Calculated properties

We ran r2SCAN+D3(BJ) on NbTlNa2O4 in I-42m and found that its lowest zone-centre optic mode frequency (negative when imaginary) is 28.30 cm-1, its average high-frequency dielectric constant is 3.679, its direction-averaged n(0) is 1.918 and its signed birefringence (nε − nω) is -0.008.
We ran MACE-MPA-0 (machine-learned potential) on CoIrTa in P63/mmc and found that its lowest zone-centre optic mode frequency (negative when imaginary) is 100.3 cm-1.
We ran GGA-PBEsol on ReCaF6 in R-3 ((11-20) in-plane biaxial strain of +2%) and found that its lowest zone-centre optic mode frequency (negative when imaginary) is 22.99 cm-1.
When Al5InAsSb5 in P3m1 (at p = 3 GPa) is calculated with GGA-PBEsol, the lowest zone-centre optic mode frequency (negative when imaginary) is 28.50 cm-1.
When alpha-Mg3Sb2 is calculated with r2SCAN meta-GGA, the lowest zone-centre optic mode frequency (negative when imaginary) is 77.37 cm-1.
We ran PET-MAD-S 1.6 (machine-learned potential) on InGa2B2Bi5 in R3m (on the lattice of InGa2B2Sb5) and found that its lowest zone-centre optic mode frequency (negative when imaginary) is 19.75 cm-1.
When InIrZrMg in F-43m is calculated with PET-OMat-S (machine-learned potential), the lowest zone-centre optic mode frequency (negative when imaginary) is 125.5 cm-1.
We ran PET-OMat-S (machine-learned potential) on PdHfP in P-62m and found that its lowest zone-centre optic mode frequency (negative when imaginary) is 79.85 cm-1.
We ran GGA-PBEsol on RbCsHOCl in P1 ((001) in-plane biaxial strain of -0.75%) and found that its lowest zone-centre optic mode frequency (negative when imaginary) is 31.63 cm-1.
When ordered In0.2Al0.8N in Imm2 is calculated with PET-MAD-S 1.6 (machine-learned potential), the lowest zone-centre optic mode frequency (negative when imaginary) is 128.9 cm-1, the Tr(κL)/3 at 300 K is 76.08 W/m-K and the direction-averaged lattice contribution to the thermal conductivity at 300 K with every element isotopically pure is 76.36 W/m-K.
When Al2Ca3Te6 in R3 ((0001) in-plane biaxial strain of -1%) is calculated with r2SCAN meta-GGA (remark: doubtful: it relaxed to a cell whose proportions differ from the given one's by over 8%), the lowest zone-centre optic mode frequency (negative when imaginary) is -29.52 cm-1, the average high-frequency dielectric constant is 5.388 and the direction-averaged n(0) is 2.321.
We ran GGA-PBEsol on OsBeGe in I4mm (lattice fixed to that of BeOsSi) and found that its lowest zone-centre optic mode frequency (negative when imaginary) is 206.6 cm-1, its average high-frequency dielectric constant is 17.04 and its direction-averaged n(0) is 4.128.
When AlCa4As in P4/mmm is calculated with GGA-PBEsol, the lowest zone-centre optic mode frequency (negative when imaginary) is 69.60 cm-1.
We ran r2SCAN meta-GGA on YAu2Tl in Fm-3m and found that its lowest zone-centre optic mode frequency (negative when imaginary) is 67.01 cm-1.
We ran SevenNet-l3i5 (machine-learned potential) on ZrSrSb in I4/mmm and found that its lowest zone-centre optic mode frequency (negative when imaginary) is 58.79 cm-1.
When In2GeTe in I-42d ((001) in-plane biaxial strain of -0.8%) is calculated with SG4, the lowest zone-centre optic mode frequency (negative when imaginary) is 33.70 cm-1.